Calculated properties

Ca2CdSb2 (space group No. 36), temperature: 300; Boltzmann equation in r2SCAN+rVV10; orientation-averaged phonon thermal conductivity at room temperature from r²SCAN Boltzmann transport calculations 0.73 W/m·K; lattice thermal conductivity along the least conductive direction at room temperature (BTE, r2SCAN) 0.57 W/m·K; highest-to-lowest directional ratio of lattice thermal conductivity κl at room temperature obtained by solving the BTE with r2SCAN force constants 1.76; mean fractional phonon linewidth ⟨Γ/ω⟩ at room temperature from vdW-corrected r²SCAN 6.6 %; coherence fraction κC/(κP + κC) at room temperature in vdW-corrected r2SCAN 20 %
ScGeAsTe4 (space group No. 62), temperature: 300; Boltzmann equation in r2SCAN; orientation-averaged phonon thermal conductivity at room temperature from r²SCAN Boltzmann transport calculations 1.38 W/m·K; lattice thermal conductivity along the least conductive direction at room temperature (BTE, r2SCAN) 0.75 W/m·K; highest-to-lowest directional ratio of lattice thermal conductivity κl at room temperature obtained by solving the BTE with r2SCAN force constants 3.16; r2SCAN Boltzmann-equation mean phonon linewidth relative to frequency at room temperature 1.82 %; proportion of κL due to wave-like phonon tunnelling at room temperature (Boltzmann equation, r2SCAN) 11.55 %
ScSbS3 (space group No. 62), temperature: 300; Boltzmann equation in r2SCAN+rVV10; orientation-averaged phonon thermal conductivity at room temperature from r²SCAN Boltzmann transport calculations 2.65 W/m·K; minimum over directions of the r2SCAN lattice thermal conductivity (LTC) at room temperature 1.17 W/m·K; highest-to-lowest directional ratio of lattice thermal conductivity κl at room temperature obtained by solving the BTE with r2SCAN force constants 4.53; r2SCAN Boltzmann-equation mean phonon linewidth relative to frequency at room temperature 2.19 %; proportion of κL due to wave-like phonon tunnelling at room temperature (Boltzmann equation, r2SCAN) 7.84 %
BeSiB2O6 (space group No. 43), temperature: 300, grain: 20; Boltzmann equation in r2SCAN; orientation-averaged phonon thermal conductivity at room temperature from r²SCAN Boltzmann transport calculations 44.87 W/m·K; lattice thermal conductivity along the least conductive direction at room temperature (BTE, r2SCAN) 41.52 W/m·K; highest-to-lowest directional ratio of lattice thermal conductivity κl at room temperature obtained by solving the BTE with r2SCAN force constants 1.16; r2SCAN Boltzmann-equation mean phonon linewidth relative to frequency at room temperature 0.49 %; proportion of κL due to wave-like phonon tunnelling at room temperature (Boltzmann equation, r2SCAN) 1.51 %; mean phonon thermal conductivity κph at room temperature and 20 nm grain size calculated with the r2SCAN functional 10.0 W/m·K
scandium zirconate (space group No. 2), temperature: 300; Boltzmann equation in r2SCAN; orientation-averaged phonon thermal conductivity at room temperature from r²SCAN Boltzmann transport calculations 4.04 W/m·K; minimum over directions of the r2SCAN lattice thermal conductivity (LTC) at room temperature 3.70 W/m·K; highest-to-lowest directional ratio of lattice thermal conductivity κl at room temperature obtained by solving the BTE with r2SCAN force constants 1.26; r2SCAN Boltzmann-equation mean phonon linewidth relative to frequency at room temperature 3.43 %; proportion of κL due to wave-like phonon tunnelling at room temperature (Boltzmann equation, r2SCAN) 19.56 %